## β-InSe [P63/mmc]
r2SCAN + spin-orbit coupling results
remark: The undoped crystal's own electrons and holes change the coefficient by 10 μV/K or more up to 10¹⁸ per cm³ at 900 K, and the second set's often at heavier doping and lower temperature too. Those values hang on the gap, and on giving electrons and holes the same relaxation time. r2SCAN usually makes a gap too narrow. HSE06 gives these bands a gap of 1.18 eV
intrinsic carrier concentration ni at T = 600 K: 2.7e+15 cm⁻³
intrinsic carrier concentration ni at T = 900 K: 8.8e+16 cm⁻³

## B1 cesium chloride
r2SCAN+rVV10 results
theoretical smallest valence-to-conduction band separation at the same k-point: 5.48 eV
experiment: CsCl (Pm-3m): band gap = 8.1 eV

## BiAlPd2Zr2 [I-42d, tetragonal]
r2SCAN results
longitudinal e_max: 0.16 C m⁻²
longitudinal piezoelectric d constant maximised over direction: 1.3 pC/N
maximum shear piezoelectric charge constant: 2.7 pC/N
abs(dh): 0.0 pC/N
maximum g33 over all directions: 6.0 mV m/N
maximum k_t²: 0.1 %

## AgCuB2S4 [I-4, tetragonal]
DD-RSH-CAM results
theoretical band gap: 3.35 eV